Calculated properties

compound & symmetry & method & result \\
\hline
Ga2Pt3Ge & P21/m, monoclinic & DFT (r2SCAN) & unscreened intraband plasma energy 4.60 eV; smallest eigenvalue of the unscreened plasma frequency tensor 2.97 eV; first (lowest) plasmon energy 17.65 eV; −Re(ε)/Im(ε) at a wavelength of 633 nm 0.04; absorptance averaged over the solar spectrum in the opaque limit 42 %; visible light transmission (VLT) through a 10 nm film 23 % \\
Nb3Mn2Fe & P4/mmm & DFT (r2SCAN) & unscreened intraband plasma energy 4.14 eV; smallest eigenvalue of the unscreened plasma frequency tensor 3.92 eV; first (lowest) plasmon energy 11.19 eV; absorptance averaged over the solar spectrum in the opaque limit 39 %; visible light transmission (VLT) through a 10 nm film 11 %; spectral extent of optical hyperbolicity 0.00 eV \\